Within DFT (r2SCAN), Hf3RhPd2Al3 (P-62m) is found to have a conventional cell volume of 154.7 Å³ and a number of atoms in the cell of 9.

Within MACE-MPA-0 (machine-learned potential), cubic antiperovskite Ca3NBi is found to have a conventional cell volume of 119.2 Å³, a number of atoms in the cell of 5 and a volume per atom of 23.83 Å³.

CaAg2Ga4 (I4/mmm) was studied in r²SCAN+SOC, where its unit cell volume (Z = 2) equals 266.7 Å³.

Ba8Cu3Au3Zn2 (P1) was studied in DFT (r2SCAN), where its unit-cell volume equals 544.6 Å³ and its number of formula units Z equals 1.

Within optB86b-vdW, 1T-PtS2 (P-3m1) is found to have a unit-cell volume (3 atoms) of 54.84 Å³.

Within DFT (r2SCAN), NaTlMnI4 (I-4) is found to have a cell volume V of 671.4 Å³ and a number of atoms in the cell of 14.

Hf2Nb2N3 (R3m) was studied in DFT (PBEsol), where its volume of the unit cell (hexagonal axes) equals 259.6 Å³ and its number of atoms in the cell equals 21.

Within DFT (r2SCAN), Ho8Cu8HgPb7 (Fmm2) is found to have a unit cell volume (Z = 4) of 2102 Å³ and a volume per atom of 21.90 Å³.